With TM, we obtain for Bi2RuAlO6 (R-3) a unit-cell volume (hexagonal axes, 30 atoms) of 348.6 Å³. Calculations on Fe2CoPt2Ni (P4mm) with HSE06 (remark: doubtful: the cell isn't fully relaxed) yield a unit-cell volume of 80.24 Å³, a number of formula units Z of 1 and a volume per atom of 13.37 Å³. Calculations on Ti2Co (Fd-3m) with EAM (force field) yield a unit-cell volume (Z = 32) of 1494 Å³. Calculations on Hf5Zr3S4 (Cm) with r2SCAN yield a unit-cell volume of 472.3 Å³, a number of formula units Z of 2 and a volume per atom of 19.68 Å³. With PBEsol, we obtain for PdCo2Ge2 (P4/mbm) a unit-cell volume (10 atoms) of 125.9 Å³ and a volume per atom of 12.59 Å³. With r2SCAN, we obtain for NiMo6Te8 (P1) a unit-cell volume of 370.7 Å³ and a number of formula units Z of 1. Calculations on PbSrSTe (R3m) with LDA yield a unit-cell volume (hexagonal axes) of 358.2 Å³ and a number of atoms in the cell of 12. Calculations on BaYNiSe3 (Cmcm) with r²SCAN+rVV10 yield a unit-cell volume of 605.3 Å³ and a number of formula units Z of 4. Calculations on Ni2Ga2Si (P-3m1) with LDA yield a unit-cell volume of 63.15 Å³ and a number of formula units Z of 1. Calculations on TiAuAl (P6_3/mmc) with r2SCAN yield a unit-cell volume of 98.22 Å³ and a number of atoms in the cell of 6. With SevenNet-l3i5 (machine-learned potential), we obtain for BaPbSn2O6 (Amm2) a unit-cell volume of 290.6 Å³, a number of atoms in the cell of 20 and a volume per atom of 14.53 Å³. With PBEsol, we obtain for Tl2TeCl4I2 (I4/m) a unit-cell volume of 570.9 Å³ and a number of formula units Z of 2. With r²SCAN+rVV10+SOC, we obtain for CTe14 (R-3m) a unit-cell volume (hexagonal axes) of 1802 Å³ and a number of atoms in the cell of 45. With r²SCAN+SOC, we obtain for AlPt5P (P4/mmm) a unit-cell volume of 104.5 Å³ and a number of formula units Z of 1. With r²SCAN+rVV10, we obtain for La2Os2I (P6_3/mmc) a unit-cell volume (10 atoms) of 286.7 Å³. With PET-OMat-S (machine-learned potential), we obtain for HfTaGe (P4/nmm) a unit-cell volume (6 atoms) of 110.7 Å³.